According to SevenNet-0 (machine-learned potential), K4SnS4 in #215 has a cell volume of 290.9 Å³, a number of atoms in the cell of 9 and a volume per atom of 32.33 Å³.
At the DFT (r2SCAN) level, Zn4BeS5 in #119 shows a volume of the unit cell (Z = 2) of 370.0 Å³.
According to DFT (r2SCAN), Y2Ni2Zn15 in R-3m has a unit-cell volume (hexagonal axes) of 855.0 Å³ and a number of formula units Z of 3.
According to DFT (PBEsol), GeSiO4 in P321 has a conventional cell volume (12 atoms) of 201.8 Å³.
At the DFT (r2SCAN) level, CdAlAsSe in #160 shows a unit-cell volume (hexagonal axes) of 304.8 Å³ and a number of formula units Z of 3.
According to DFT (r2SCAN), AgPdF3 in #167 has a conventional cell volume (hexagonal axes) of 416.7 Å³ and a number of atoms in the cell of 30.
According to DFT (r2SCAN), Ti7MnAl24 in P4/mmm has a volume of the unit cell (Z = 1) of 497.0 Å³.
At the BLYP level, ScInN2 in #166 shows a unit-cell volume (hexagonal axes) of 151.7 Å³, a number of formula units Z of 3 and a volume per atom of 12.64 Å³.
At the DFT (PBEsol) level, Ta3V3AsP5 in Cm shows a cell volume (24 atoms) of 348.6 Å³.
According to DFT (r2SCAN), HfCoCuIn in #216 has a unit cell volume (16 atoms) of 252.2 Å³.
According to PET-MAD-S 1.6+D3(BJ) (machine-learned potential), C12H6N2O2S2 in #14 has a cell volume V of 545.4 Å³ and a number of formula units Z of 2.
At the DFT (r2SCAN) level, CsBa7Hf8N16 in #38 shows a cell volume V (Z = 2) of 1160 Å³ and a volume per atom of 18.12 Å³.